First-principles data

[r2SCAN meta-GGA] cubic VPt7 in Fm-3m (remark: doubtful; another spin order may be lower): total magnetic moment per formula unit = 1.70 μB
[DFT (PBEsol)] Y2CoNi4Ge3 in P-4m2 (remark: doubtful; another spin order may be lower): magnetic moment = 2.15 μB per formula unit
[r2SCAN meta-GGA] Heusler Fe2TiSn in Fm-3m: magnetic moment = 0.00 μB per formula unit
[DFT-LDA] rhombohedral LiFe6Si2Ge2 in R3m (remark: another spin order may be lower): total magnetic moment = 8.97 μB/formula unit
[r²SCAN+rVV10] LiInF4 in Pbcn: total magnetic moment = 0.00 μB/formula unit
[r²SCAN+U] triclinic Na2FeTeO6 in P1 (remark: the magnetic order is undecided): magnetic moment = 4.0 μB/formula unit
[r2SCAN meta-GGA] PbAl2O4 in Ama2: magnetic moment = 0.00 μB per formula unit
[DFT (PBE)] BaTh3Ir4 in Pmmn: total spin moment per formula unit = 0.00 μB
[vdW-DF-cx] pyrite-type RhSe2 in Pa-3: net moment = 0.00 μB/formula unit
[r2SCAN meta-GGA] cubic Cs2RbCoF6 in Fm-3m: total spin moment = 0.00 μB/formula unit
[HSE06 hybrid DFT] CaIrO3-type NaMgF3: total spin moment = 0.00 μB/formula unit
[r²SCAN+D4] triclinic Hg4O2BrF in P-1: total spin moment per formula unit = 0.00 μB